Calculated properties

Compound  Symmetry  Case  Theory  Result
Co-Ni compound Co₄Ni  Immm, No. 71  (001) face, film thickness 12.2 Å  PBEsol+DMFT  coefficient of the T-linear term in the electronic heat capacity 80.60 mJ/(mol K²)
barium europium platinum oxide Ba₄EuPt₃O₁₂  C2/m, No. 12  -  r²SCAN  energy above the convex hull 3 meV/atom; E_coh 5.10 eV per atom; DOS at EF 0.28 per eV per atom; band-structure Sommerfeld coefficient γ_band 13.0 mJ/(mol K²); crystal density 8.04 g/cm³; DFT+SOC formation energy -2.045 eV per atom
GaAlAsN  P3m1, No. 156  -  r²SCAN  S_298.15 94.52 J/(mol K)
Ti-Mn-Pd compound TiMnPd₁₄  P4/mmm, No. 123  -  r²SCAN  energy above the convex hull 20 meV/atom; E_coh 4.36 eV per atom; DOS at EF 0.88 per eV per atom; band-structure Sommerfeld coefficient γ_band 33.1 mJ/(mol K²); crystal density 11.11 g/cm³
NdMgNi4H4  Pmn21  -  r²SCAN  energy above the convex hull 78 meV/atom; DOS at EF 0.20 per eV per atom; band-structure Sommerfeld coefficient γ_band 4.6 mJ/(mol K²); crystal density 6.74 g/cm³; M_tot (excl. 4f) 0.00 μB per formula unit
nickel silver copper oxide NiAg₂CuO₄  P2/m, No. 10  -  PBEsol+DMFT  coefficient of the T-linear term in the electronic heat capacity 15.696 mJ/(mol K²)
Nb-Ir-Rh compound Nb₆IrRh  Pm3̄, No. 200  -  r²SCAN  average linear thermal expansion coefficient at 300 K 5.505 10⁻⁶/K; mode-averaged Grüneisen parameter at T = 300 K 1.585; constant-pressure heat capacity (Cp) at 300 K 194.00 J/(mol K); S_298.15 263.92 J/(mol K)
ytterbium silver silicide YbAg₂Si₂  I4/mmm, No. 139  -  r²SCAN  energy above the convex hull 0.0 meV/atom; E_coh 3.77 eV per atom; DOS at EF 0.45 per eV per atom; band-structure Sommerfeld coefficient γ_band 5.35 mJ/(mol K²); crystal density 7.98 g/cm³; DFT+SOC formation energy -0.359 eV per atom